Q: What does DFT (r2SCAN) give for CmHPo in P-6m2?
A: The cell volume V (3 atoms) is 65.88 Å³.

Q: What does r²SCAN+rVV10 give for SiSeS in I212121?
A: The unit cell volume is 283.9 Å³, the number of atoms in the cell is 12 and the volume per atom is 23.66 Å³.

Task: estimate the PBE+D3(BJ) result for SnHg2CaO5 in P3m1.
Answer: cell volume 122.5 Å³ and number of atoms in the cell 9

Task: estimate the DFT-PBEsol result for Zr6Mo2TiN3 in C2/m.
Answer: unit cell volume 391.5 Å³ and number of formula units Z 2